Calculated properties

When a (10-10) film of Ti2Sn (about 8 Å thick, with Pb for the outermost Sn) is calculated with PBEsol+DMFT, the electronic heat capacity coefficient γ is 8.400 mJ/(mol K²).